Computed values

compound & space group & functional & result \\
\hline
Y$_{2}$In$_{2}$Se & C2/m, monoclinic & HSE06 hybrid DFT & unit-cell volume 257.8 Å³; number of atoms in the cell 10; volume per atom 25.78 Å³ \\
LiLaAs & P6$_{3}$/mmc, hexagonal & DFT (PBE) & cell volume V 134.2 Å³; number of atoms in the cell 6; volume per atom 22.36 Å³ \\
Zr$_{2}$O & P-3m1, trigonal & DFT (PBEsol) & cell volume (3 atoms) 47.21 Å³ \\
BaSrCa$_{2}$Bi$_{2}$O & I4mm, tetragonal & r2SCAN meta-GGA & cell volume (Z = 2) 424.7 Å³ \\